Computed values

We ran DFT (r2SCAN) on La2ZnIn3 (space group Fmmm) and found that its plasma frequency is 3.08 eV, its rms Fermi velocity is 3.99 ×10⁵ m/s, its resistivity times mean free path is 23.1 ×10⁻¹⁶ Ω m², its lowest plasma frequency is 3.00 eV, its highest plasma frequency is 3.23 eV and its resistivity times mean free path along best axis is 21.5 ×10⁻¹⁶ Ω m².
We ran DFT (r2SCAN) on Cr5Te6Se2 (space group #12) and found that its plasma frequency is 2.15 eV, its rms Fermi velocity is 3.80 ×10⁵ m/s, its resistivity times mean free path is 43.3 ×10⁻¹⁶ Ω m², its lowest plasma frequency is 2.02 eV, its highest plasma frequency is 2.35 eV and its resistivity times mean free path along best axis is 35.5 ×10⁻¹⁶ Ω m².
When La2MgRuC (space group #123) is calculated with DFT (r2SCAN), the plasma frequency is 3.58 eV, the rms Fermi velocity is 4.59 ×10⁵ m/s, the resistivity times mean free path is 19.4 ×10⁻¹⁶ Ω m², the lowest plasma frequency is 3.39 eV, the highest plasma frequency is 3.93 eV and the resistivity times mean free path along best axis is 16.8 ×10⁻¹⁶ Ω m².
We ran DFT (r2SCAN) on Hf2MoPt (space group #225) and found that its plasma frequency is 3.25 eV, its rms Fermi velocity is 4.66 ×10⁵ m/s and its resistivity times mean free path is 22.8 ×10⁻¹⁶ Ω m².
When CoPd3 (space group #139) is calculated with DFT (r2SCAN), the plasma frequency is 5.42 eV, the rms Fermi velocity is 3.98 ×10⁵ m/s, the resistivity times mean free path is 9.00 ×10⁻¹⁶ Ω m², the lowest plasma frequency is 4.66 eV, the highest plasma frequency is 5.76 eV and the resistivity times mean free path along best axis is 8.05 ×10⁻¹⁶ Ω m².
When Y8P4S3 (space group C2/m) is calculated with DFT (r2SCAN), the plasma frequency is 3.04 eV, the rms Fermi velocity is 4.25 ×10⁵ m/s, the resistivity times mean free path is 25.9 ×10⁻¹⁶ Ω m², the lowest plasma frequency is 2.90 eV, the highest plasma frequency is 3.17 eV and the resistivity times mean free path along best axis is 24.0 ×10⁻¹⁶ Ω m².
We ran DFT (r2SCAN) on Sc4CoGa (space group #15) and found that its plasma frequency is 1.99 eV, its rms Fermi velocity is 2.16 ×10⁵ m/s, its resistivity times mean free path is 28.5 ×10⁻¹⁶ Ω m², its lowest plasma frequency is 1.82 eV, its highest plasma frequency is 2.23 eV and its resistivity times mean free path along best axis is 23.7 ×10⁻¹⁶ Ω m².
We ran DFT (r2SCAN) on La2Pd2Ga (space group #127) and found that its plasma frequency is 3.57 eV, its rms Fermi velocity is 4.26 ×10⁵ m/s, its resistivity times mean free path is 17.8 ×10⁻¹⁶ Ω m², its lowest plasma frequency is 3.43 eV, its highest plasma frequency is 3.84 eV and its resistivity times mean free path along best axis is 16.6 ×10⁻¹⁶ Ω m².
When Ti2MnB2 (space group #127) is calculated with DFT (r2SCAN), the plasma frequency is 3.31 eV, the rms Fermi velocity is 4.16 ×10⁵ m/s, the resistivity times mean free path is 19.3 ×10⁻¹⁶ Ω m², the lowest plasma frequency is 2.52 eV, the highest plasma frequency is 4.48 eV and the resistivity times mean free path along best axis is 10.5 ×10⁻¹⁶ Ω m².
We ran DFT (r2SCAN) on LaYAgGa (space group #216) and found that its plasma frequency is 2.02 eV, its rms Fermi velocity is 2.37 ×10⁵ m/s and its resistivity times mean free path is 34.7 ×10⁻¹⁶ Ω m².
We ran DFT (r2SCAN) on Mg2Pd8Pt3 (space group #2) and found that its plasma frequency is 2.94 eV, its rms Fermi velocity is 1.98 ×10⁵ m/s, its resistivity times mean free path is 13.6 ×10⁻¹⁶ Ω m², its lowest plasma frequency is 2.48 eV, its highest plasma frequency is 3.25 eV and its resistivity times mean free path along best axis is 12.1 ×10⁻¹⁶ Ω m².
We ran DFT (r2SCAN) on β-palladium monohydride and found that its plasma frequency is 6.76 eV, its rms Fermi velocity is 8.19 ×10⁵ m/s and its resistivity times mean free path is 8.96 ×10⁻¹⁶ Ω m².
When Ba3Zn4Ga2 (space group C2/m) is calculated with DFT (r2SCAN), the plasma frequency is 3.07 eV, the rms Fermi velocity is 3.69 ×10⁵ m/s, the resistivity times mean free path is 22.7 ×10⁻¹⁶ Ω m², the lowest plasma frequency is 1.74 eV, the highest plasma frequency is 3.64 eV and the resistivity times mean free path along best axis is 15.8 ×10⁻¹⁶ Ω m².
We ran DFT (r2SCAN) on La5In3Br (space group #193) and found that its plasma frequency is 1.59 eV, its rms Fermi velocity is 2.21 ×10⁵ m/s, its resistivity times mean free path is 47.2 ×10⁻¹⁶ Ω m², its lowest plasma frequency is 1.31 eV, its highest plasma frequency is 2.05 eV and its resistivity times mean free path along best axis is 29.8 ×10⁻¹⁶ Ω m².
When Ba2RhIrGa6 (space group #12) is calculated with DFT (r2SCAN), the plasma frequency is 1.88 eV, the rms Fermi velocity is 3.23 ×10⁵ m/s, the resistivity times mean free path is 47.4 ×10⁻¹⁶ Ω m², the lowest plasma frequency is 1.81 eV, the highest plasma frequency is 1.99 eV and the resistivity times mean free path along best axis is 46.4 ×10⁻¹⁶ Ω m².
We ran DFT (r2SCAN) on Hf3TiIn (space group #63) and found that its plasma frequency is 2.65 eV, its rms Fermi velocity is 2.55 ×10⁵ m/s, its resistivity times mean free path is 19.7 ×10⁻¹⁶ Ω m², its lowest plasma frequency is 1.96 eV, its highest plasma frequency is 3.09 eV and its resistivity times mean free path along best axis is 15.1 ×10⁻¹⁶ Ω m².